## ZnY4LiSi2 (I4/mcm)
r²SCAN results
total magnetic moment: 0.00 μB per formula unit